Calculated properties

HSE06 with spin–orbit coupling gives electrons in the conduction band of BaTa₂O₆ (Pmma) a Seebeck coefficient at 900 K (doping 1e+18 per cm³) of -662 μV/K, a Seebeck coefficient at 900 K (doping 1e+19 per cm³) of -464 μV/K, a Seebeck coefficient at 900 K (doping 1e+20 per cm³) of -268 μV/K and a Seebeck coefficient at 900 K (doping 1e+21 per cm³) of -94 μV/K.
MS1 predicts that SrZr2Pt2 (I4/mmm) has a density of states within about 0.2 eV of the Fermi level of 0.520 states/eV per atom.
Boltzmann equation in r2SCAN gives Gd₅Ru₂O₁₂ (C2/m) (remark: without scattering by spins) a ratio of the best direction's lattice thermal conductivity to the worst's at 300 K by the Boltzmann equation in r2SCAN of 1.42, a lattice thermal conductivity in its worst direction at 300 K by the Boltzmann equation in r2SCAN of 8.09 W/(m K), a mean lattice thermal conductivity at 300 K by the Boltzmann equation in r2SCAN of 9.51 W/(m K) and a mean lattice thermal conductivity in r2SCAN at 300 K in grains of 20 nm of 3.29 W/(m K).
r2SCAN gives KLi₆ZrO₆ (R3̄m) a wavelength (dip in reflectance) of 660 nm and a reflectance (dip in reflectance) of 2 %.
r2SCAN with spin–orbit coupling gives Cd5OS4 (I-4m2) (remark: The undoped crystal's own electrons and holes change the coefficient by 10 μV/K or more up to 10¹⁸ per cm³ at 900 K, and the second set's often at heavier doping and lower temperature too. Those values hang on the gap, and on giving electrons and holes the same relaxation time. r2SCAN usually makes a gap too narrow) a undoped conductivity over relaxation time (900 K) of 0.0076 ×10¹⁸ per Ω m s.
r2SCAN gives PdGeAs₄ (P2₁/c) a nearest neighbours (As–As) of 2.39 Å, a nearest neighbours (Pd–As) of 2.51 Å and a nearest neighbours (Ge–As) of 2.61 Å.
r2SCAN gives Rb₂O₂ (Immm) a calculated band gap of 2.26 eV.
r2SCAN shifted to the HSE06 gap predicts that Ga₃Cm(BO₃)₄ (R32) has a refractive index at long wavelengths of 1.77, an electronic permittivity of 3.14, a refractive index at 589 nm of 1.79, a birefringence at long wavelengths of 0.058, a birefringence at 589 nm of 0.060 and a Abbe number of 74.
r2SCAN+rVV10 with HSE06 band edges gives a native Te interstitial in BiScTe₃ (R3m) (in the growth that favours it most) (remark: further charges may be stable) a formation energy with Fermi level at valence band top (charge +4) of 2.47 eV, a formation energy with Fermi level at valence band top (charge +3) of 2.04 eV, a formation energy with Fermi level at valence band top (charge +2) of 1.69 eV, a formation energy with Fermi level at valence band top (charge +1) of 1.83 eV, a formation energy with Fermi level at valence band top (charge 0) of 2.15 eV and a formation energy with Fermi level at valence band top (charge -2) of 3.38 eV.
vdW-DF-cx gives Zr₃Ta₃AlIr (R3) (1 + 1 superlattice) a density of states within about 0.4 eV of the Fermi level of 0.734 states/eV per atom.
r2SCAN predicts that HfTi3Bi3 (R-3) has a states at Fermi level with spin-orbit coupling of 0.43 per eV per atom.
rMS-RPBEl gives Cu₆SiO₈ (Fm3̄m) (at 6 GPa) a density of states within about 0.4 eV of the Fermi level of 0.425 states/eV per atom.
LAK gives a Ga atom occupying a Si lattice site (site 4 of 6) in Si₂CGe (Cm) (5.56% Ga) a density of states within about 0.4 eV of the Fermi level of 0.094 states/eV per atom.
r2SCAN predicts that Y₄GaAsSe₂ (P2/m) has a field gradient Vzz (Ga) of 7.15 ×10²¹ V/m², a field gradient's asymmetry (Ga) of 0.11, a quadrupole coupling size (Ga) of 29.6 MHz, a highest NQR line (Ga) of 14.8 MHz, a field gradient Vzz (As) of 2.07 ×10²¹ V/m² and a field gradient's asymmetry (As) of 0.32.
HSE06 gives TiN(001)/InP(001) interface with Sn substituted for In (1.43×10¹⁴ per cm²) (remark: an idealized interface; the same calculation in r2SCAN failed its lab check on Si and Ge) an energy relative to the main interface site (in place of In, in the interior of InP) of 0.60 eV, an energy relative to the main interface site (in place of In, in the fourth atomic layer of InP) of 0.24 eV and an energy relative to the main interface site (in place of In, in the second atomic layer of InP) of 0.00 eV.
PET-OMAD-S (machine-learned potential) predicts that AlB₄N₅ (I4̄m2) has a lowest optical phonon at the zone centre (negative if imaginary) of 211.6 cm⁻¹.
HSE06 gives Dy on Sr's site in Ba2SrO3 (Immm) (remark: further charges may be stable; 4f levels left out) a transition level above valence band (+1/0) of 3.54 eV and a transition level below conduction band (+1/0) of 0.00 eV.
r2SCAN with spin-orbit coupling gives LuAl₃C₃ (P6₃/mmc) (temperature: 300, doping: 20) a conductivity mass with 10²⁰ electrons per cm³ at 300 K of 0.32 mₑ, a peak power factor with electrons at 300 K for 10 fs of 10.6 μW/(cm K²), a peak power factor with electrons at 300 K for 10 fs along the best axis of 13.4 μW/(cm K²), a conductivity mass with 10²⁰ holes per cm³ at 300 K of 0.42 mₑ, a peak power factor with holes at 300 K for 10 fs of 4.2 μW/(cm K²) and a peak power factor with holes at 300 K for 10 fs along the best axis of 9.6 μW/(cm K²).
r2SCAN gives rock-salt LaN (Fm-3m) a shear modulus of 72 GPa and a Young's modulus of 183 GPa.
HISS gives CaPdAs₂O₆ (R3) (remark: doubtful: the cell may not be fully relaxed) a calculated band gap of 3.13 eV.
r2SCAN predicts that ZnGa₅Al₆Nb₃O₂₄ (Cm) has a magnetic moment of 0.00 μB per atom.
r2SCAN gives normal spinel MgAl₂O₄ a calculated least direct gap of 6.24 eV.
PBE0 gives a pair made of a Si atom occupying a Sc lattice site and a Sc vacancy in bixbyite Sc₂O₃ a transition level above valence band (-2/-4) of 6.03 eV.
r2SCAN gives ZrTaP (Pnma) a reflectance (450 nm) of 51 %, a reflectance (550 nm) of 54 %, a reflectance (633 nm) of 55 % and a reflectance (650 nm) of 54 %.
r2SCAN gives Ti3Ni2Rh2As4 (Pm) (remark: metallic, and in good metals electrons carry most of the heat) a bulk over shear modulus of 2.49, a longitudinal sound speed of 5.66 km/s, a transverse sound speed of 2.89 km/s, a mean sound speed of 3.24 km/s, a Debye temperature of 389 K and a minimum lattice thermal conductivity of 1.0 W/(m K).
r2SCAN gives Al2F3 (C2/m) a density of 2.209 g/cm³, a mean distance to the nearest neighbour of 1.811 Å, a lattice constant b of 3.623 Å, a lattice constant c of 6.996 Å, a β of the conventional cell of 105.3 ° and a mean distance from the Al site to its 5 nearest neighbours of 2.207 Å.
HSE06 predicts that neutral Sb on the P site in In₅GaP₄Sb₂ (C222) (24-atom cell, from the pure elements) (remark: doubtful: it includes the strain energy of another functional's geometry) has a formation energy of 0.40 eV.
r2SCAN with spin–orbit coupling predicts that Nb₂VCo₉ (P4/mmm) has a spin magnetisation of 0.46 T.
r2SCAN predicts that Rb₂CdPu₃O₁₂ (P1) has a volume of 18.4 Å³ per atom.
r2SCAN with spin–orbit coupling gives electrons in the conduction band of BaSrMgP₂ (Cmc2₁) a Seebeck coefficient at 300 K (doping 1e+18 per cm³) of -436 μV/K, a Seebeck coefficient at 300 K (doping 1e+19 per cm³) of -244 μV/K, a Seebeck coefficient at 300 K (doping 1e+20 per cm³) of -98 μV/K and a Seebeck coefficient at 300 K (doping 1e+21 per cm³) of -44 μV/K.
r2SCAN gives Zr₆MnBi₂ (P6̄2m) an elongation of the equilibrium shape of 1.23, a flatness of the equilibrium shape of 1, a share of the equilibrium shape on its main form of face of 42 %, a mean surface energy of the equilibrium shape of 1.354 J/m², a formation energy of a 5 nm particle of -0.100 eV per atom and a sphericity of the equilibrium shape of 0.95.
r2SCAN gives RhIr3Si4 (Pm) a resistivity times mean free path along worst axis of 115 ×10⁻¹⁶ Ω m² and a spin polarisation of current of 37 %.